Simulation summary

Q: What does r2SCAN give for GdMgGa (11-21) (space group P-62m)?
A: The H adsorption energy (r2SCAN) is -0.97 eV, the N adsorption energy (r2SCAN) is -1.60 eV and the r2SCAN adsorption energy of H relative to that of N is 0.63 eV.